Computed values

With DFT-r2SCAN, we obtain for SrTiV2O8 (P-3m1, no. 164) a mean Bader charge (Sr) of 1.70 e, a mean Bader charge (Ti) of 2.42 e, a mean Bader charge (V) of 2.28 e and a mean Bader charge (O) of -1.08 e.
With DFT-r2SCAN, we obtain for Sm3ReO8 (P21/c) a mean Bader charge (Sm) of 2.23 e, a mean Bader charge (Re) of 3.11 e and a mean Bader charge (O) of -1.22 e.
With r2SCAN+rVV10, we obtain for C16H24Br2O8 (P-1, no. 2) a mean Bader charge (C) of 0.40 e, a mean Bader charge (H) of 0.13 e, a mean Bader charge (O) of -1.20 e and a mean Bader charge (Br) of -0.03 e.
Calculations on YZrGe (P4/nmm) with DFT-r2SCAN yield a mean Bader charge (Y) of 1.59 e, a mean Bader charge (Zr) of 0.56 e and a mean Bader charge (Ge) of -2.15 e.
With DFT-r2SCAN, we obtain for Pd4S (P-42_1c, no. 114) a mean Bader charge (Pd) of 0.09 e and a mean Bader charge (S) of -0.34 e.
With DFT-r2SCAN, we obtain for Pd2AuBi2 (Immm, no. 71) a mean Bader charge (Pd) of -0.32 e, a mean Bader charge (Au) of -0.41 e and a mean Bader charge (Bi) of 0.53 e.
Calculations on Rb3ZnCl6 (Cmc2_1, no. 36) with r2SCAN+rVV10 yield a mean Bader charge (Rb) of 0.88 e, a mean Bader charge (Zn) of 1.16 e and a mean Bader charge (Cl) of -0.63 e.
With DFT-r2SCAN, we obtain for ErPdSn (P-62m, no. 189) a mean Bader charge (Er) of 1.61 e, a mean Bader charge (Pd) of -1.33 e and a mean Bader charge (Sn) of -0.28 e.
With r2SCAN+rVV10, we obtain for β-WCl6 a mean Bader charge (W) of 2.51 e and a mean Bader charge (Cl) of -0.42 e.
With DFT-r2SCAN, we obtain for LiMgPdSn-type CrFeCoAl a mean Bader charge (Cr) of 0.57 e, a mean Bader charge (Fe) of -1.19 e, a mean Bader charge (Co) of -1.17 e and a mean Bader charge (Al) of 1.79 e.
Calculations on Ni2RhPt3 (Cmmm, no. 65) with DFT-r2SCAN yield a mean Bader charge (Ni) of 0.44 e, a mean Bader charge (Rh) of 0.18 e and a mean Bader charge (Pt) of -0.35 e.
Calculations on Ba2C2At (C2/c, no. 15) with r2SCAN+rVV10 yield a mean Bader charge (Ba) of 1.34 e, a mean Bader charge (C) of -0.93 e and a mean Bader charge (At) of -0.82 e.
With DFT-r2SCAN, we obtain for RbMnRuAs2 (I-4m2, no. 119) a mean Bader charge (Rb) of 0.77 e, a mean Bader charge (Mn) of 0.76 e, a mean Bader charge (Ru) of -0.18 e and a mean Bader charge (As) of -0.68 e.
Calculations on Rb2SeBr6 (Fm-3m) with r2SCAN+rVV10 yield a mean Bader charge (Rb) of 0.87 e, a mean Bader charge (Se) of 0.87 e and a mean Bader charge (Br) of -0.43 e.
With DFT-r2SCAN, we obtain for Sr3In9Ga2 (Immm) a mean Bader charge (Sr) of 1.35 e, a mean Bader charge (In) of -0.37 e and a mean Bader charge (Ga) of -0.38 e.
With r2SCAN+U, we obtain for AgCuVO4 (I-4) a mean Bader charge (Ag) of 0.73 e, a mean Bader charge (Cu) of 1.23 e, a mean Bader charge (V) of 2.26 e and a mean Bader charge (O) of -1.05 e.
With DFT-r2SCAN, we obtain for Mg2Zr3PdPt2Al (Amm2, no. 38) a mean Bader charge (Mg) of 1.51 e, a mean Bader charge (Zr) of 1.57 e, a mean Bader charge (Pd) of -3.11 e, a mean Bader charge (Pt) of -2.98 e and a mean Bader charge (Al) of 1.32 e.
With r2SCAN+rVV10, we obtain for C14H11NO (P2_1, no. 4) a mean Bader charge (C) of 0.08 e, a mean Bader charge (H) of 0.11 e, a mean Bader charge (O) of -1.23 e and a mean Bader charge (N) of -1.15 e.
With DFT-r2SCAN, we obtain for IrPt2Zn8 (Immm, no. 71) a mean Bader charge (Ir) of -1.12 e, a mean Bader charge (Pt) of -1.13 e and a mean Bader charge (Zn) of 0.42 e.
With DFT-r2SCAN, we obtain for Ca3ScPt4 (P4/mmm, no. 123) a mean Bader charge (Ca) of 1.36 e, a mean Bader charge (Sc) of 1.69 e and a mean Bader charge (Pt) of -1.45 e.
Calculations on AgI-IV with r2SCAN+rVV10 yield a mean Bader charge (Ag) of 0.31 e and a mean Bader charge (I) of -0.31 e.
Calculations on Cu5AgAu6 (Immm, no. 71) with DFT-r2SCAN yield a mean Bader charge (Cu) of 0.36 e, a mean Bader charge (Ag) of 0.18 e and a mean Bader charge (Au) of -0.33 e.
With DFT-r2SCAN, we obtain for LiGdPt4 (F-43m, no. 216) a mean Bader charge (Li) of 0.89 e, a mean Bader charge (Gd) of 1.74 e and a mean Bader charge (Pt) of -0.66 e.
With DFT-r2SCAN, we obtain for Y2NpN4 (Pbam, no. 55) a mean Bader charge (Y) of 2.02 e, a mean Bader charge (Np) of 2.34 e and a mean Bader charge (N) of -1.59 e.